Formula; Space group; Theory; Result
ZnSiN2; R-3m; PET-OMAD-S (machine-learned potential); unit cell volume (hexagonal axes, 12 atoms) 102.1 Å³
Ga3As2Sb; P2/m; MACE-MPA-0 (machine-learned potential); "unit cell volume 247.4 Å³; number of formula units Z 2; volume per atom 20.62 Å³"
TaFe2Ru9Ga2Al4; C2/m; r2SCAN; "unit cell volume 486.0 Å³; number of formula units Z 2"
B8N7P; Pm; GFN1-xTB (tight binding); unit-cell volume (Z = 1) 106.1 Å³
NbIr2; P6/mmm; BLYP; cell volume (3 atoms) 49.10 Å³
MgZnSSe; P3m1; MACE-MPA-0 (machine-learned potential); "unit cell volume 94.17 Å³; number of formula units Z 1"
Ca2RuGa; R3m; r2SCAN; cell volume (hexagonal axes, 12 atoms) 341.5 Å³
Sn7GeSi4C4; Cm; PBEsol; "unit cell volume 584.5 Å³; number of formula units Z 2"
Tm2Ni3Si4; Cmce; PBE; volume of the conventional unit cell (36 atoms) 527.4 Å³
Ti2Ta; P6/mmm; PBEsol; "unit-cell volume 50.73 Å³; number of atoms in the cell 3; volume per atom 16.91 Å³"
ScNi2Al5; I4/mmm; r2SCAN; "volume of the unit cell (16 atoms) 232.0 Å³; volume per atom 14.50 Å³"
ScGa2AlN4; I-4; PET-MAD-S 1.6+D3(BJ) (machine-learned potential); "unit cell volume 187.8 Å³; number of formula units Z 2; volume per atom 11.74 Å³"
β-Mo2N; -; PBE+D3; "conventional cell volume 141.6 Å³; number of formula units Z 4"
SrBe2F6; C2/c; r2SCAN; "unit cell volume 411.1 Å³; number of formula units Z 4"
Bi2Se3O10; C2/c; MACE-MPA-0 (machine-learned potential); "conventional cell volume 965.4 Å³; number of atoms in the cell 60; volume per atom 16.09 Å³"
InAlSe2; R3m; PET-OMat-S (machine-learned potential); "unit-cell volume (hexagonal axes) 286.7 Å³; number of formula units Z 3; volume per atom 23.89 Å³"
Cs4Pt3S5; R-3; r2SCAN; "unit-cell volume (hexagonal axes) 4461 Å³; number of formula units Z 12; volume per atom 30.98 Å³"
Li2TaSbO6; R3; vdW-DF-cx; "cell volume V (hexagonal axes) 321.3 Å³; number of atoms in the cell 30"
Ta2CrMn3; R-3m; r2SCAN; "cell volume (hexagonal axes) 249.5 Å³; number of formula units Z 3; volume per atom 13.86 Å³"
HoErReB6; Pbam; r²SCAN+rVV10; "cell volume 380.2 Å³; number of atoms in the cell 36"
CaCu3V4O12; R-3; r²SCAN+U; "unit cell volume (hexagonal axes) 581.4 Å³; number of atoms in the cell 60"
K2NaAu3C6; C2/m; r2SCAN; "volume of the conventional unit cell 522.3 Å³; number of formula units Z 2; volume per atom 21.76 Å³"
PTaC2; R3m; PET-OMAD-S (machine-learned potential); "unit cell volume (hexagonal axes) 138.0 Å³; number of formula units Z 3"
MoRh2; Cmcm; r2SCAN; "volume of the unit cell (12 atoms) 170.1 Å³; volume per atom 14.17 Å³"
Ti3RuNiCu; P4mm; HSE12; "unit cell volume 84.20 Å³; number of atoms in the cell 6"
Cs2MnF2I4; I4/mmm; PBEsol; "unit-cell volume 657.4 Å³; number of atoms in the cell 18; volume per atom 36.52 Å³"
MgZnO2; P-6m2; PBEsol+D3(BJ); volume of the conventional unit cell (4 atoms) 43.89 Å³
PdInSn; P4_2/mmc; r2SCAN; "volume of the unit cell 133.1 Å³; number of formula units Z 2"
diamond cubic Si; Fd-3m; PBEsol; "unit cell volume 160.6 Å³; number of atoms in the cell 8"
NaTl4O2I; C2/c; r²SCAN+rVV10; "unit-cell volume (32 atoms) 846.1 Å³; volume per atom 26.44 Å³"
MoTeS; P-3m1; r²SCAN+rVV10; conventional cell volume (Z = 2) 131.7 Å³
Na2Pb2O3; I2_13; r2SCAN; "cell volume V 484.4 Å³; number of formula units Z 4; volume per atom 17.30 Å³"